First-principles data

compound	space group	functional	result
orthorhombic ZrB	Pnma	PET-MAD-S 1.6 (machine-learned potential)	cell volume 108.8 Å³; number of formula units Z 4
tetragonal KMgBi	P4/nmm	r2SCAN+rVV10	cell volume 197.9 Å³; number of atoms in the cell 6
2H-TaS2	-	PBE+D3(BJ)	cell volume (6 atoms) 113.6 Å³
Cu4ZrSe4	P-43m	r2SCAN meta-GGA	cell volume (Z = 1) 187.2 Å³
triclinic AgGaCl3Br	P1	PET-OMAD-S (machine-learned potential)	cell volume (6 atoms) 177.8 Å³; volume per atom 29.63 Å³
orthorhombic Cs2PtCl3F3	Fmm2	r2SCAN meta-GGA	cell volume (36 atoms) 944.0 Å³; volume per atom 26.22 Å³
trigonal LaYIn2O6	P3m1	GGA-PBEsol	cell volume 133.8 Å³; number of atoms in the cell 10
rhombohedral V6C3N	R3	r2SCAN meta-GGA	cell volume (hexagonal axes) 302.7 Å³; number of formula units Z 3
orthorhombic MnFe2	Fmmm	GGA-PBE	cell volume (Z = 4) 134.4 Å³; volume per atom 11.20 Å³
wurtzite SiGe	P63mc	DFT-LDA	cell volume 83.27 Å³; number of formula units Z 2
hexagonal Ba2TlPCl2	P-6m2	MACE-MPA-0 (machine-learned potential)	cell volume (6 atoms) 216.9 Å³
Pb2SnTiO6	R3m	GGA-PBE	cell volume (hexagonal axes) 405.5 Å³; number of formula units Z 3
rhombohedral K2BiPb3	R-3m	GGA-PBEsol	cell volume (hexagonal axes) 621.4 Å³; number of formula units Z 3
rhombohedral Dy2Y2Ir3	R-3m	r2SCAN meta-GGA	cell volume (hexagonal axes, Z = 3) 468.3 Å³
cubic KNaGeF6	F-43m	GGA-PBE	cell volume 570.0 Å³; number of formula units Z 4
hexagonal MoTeSe	P6_3mc	r2SCAN+rVV10	cell volume (Z = 2) 137.8 Å³
Bi4MoWO12	C2	PET-OMat-S (machine-learned potential)	cell volume 520.1 Å³; number of atoms in the cell 36
Ti2Cd	I4/mmm	AM05	cell volume (6 atoms) 105.3 Å³
trigonal CdZn2Se3	P3m1	r2SCAN meta-GGA	cell volume (Z = 1) 148.2 Å³
orthorhombic Gd2Co5B4	Fmmm	r2SCAN meta-GGA	cell volume (44 atoms) 499.0 Å³
Pb2Ca2Sb2Se	I4/mmm	r2SCAN meta-GGA	cell volume 477.7 Å³; number of formula units Z 2; volume per atom 34.12 Å³
tetragonal FeNi2CuN	P4/mmm	r2SCAN meta-GGA	cell volume (5 atoms) 52.27 Å³
KYIn2I5Cl	P1	BEEF-vdW	cell volume 472.3 Å³; number of atoms in the cell 10
trigonal Ta3MoN2	P3m1	GGA-PBEsol	cell volume 77.56 Å³; number of atoms in the cell 6
BeAg2SnSe4	I-4	r2SCAN+D3(BJ)	cell volume 385.0 Å³; number of formula units Z 2; volume per atom 24.06 Å³
Mg2Zn2SiGeO8	Imm2	GGA-PBE	cell volume 286.2 Å³; number of formula units Z 2
VWP2	P-3m1	HSEsol	cell volume (Z = 1) 52.99 Å³
tetragonal PtAgCu6	P4/mmm	GGA-PBEsol	cell volume 100.0 Å³; number of formula units Z 1; volume per atom 12.51 Å³
Na3LiI4	Pm-3m	rSCAN	cell volume 259.1 Å³; number of formula units Z 1
Tl2S	P-3m1	r2SCAN meta-GGA	cell volume 95.51 Å³; number of atoms in the cell 3; volume per atom 31.84 Å³
tetragonal GeSb2Te4	I-4m2	GGA-PBE	cell volume 453.5 Å³; number of atoms in the cell 14; volume per atom 32.39 Å³
orthorhombic Zr2TiRh3	Immm	GGA-PBEsol	cell volume 199.2 Å³; number of atoms in the cell 12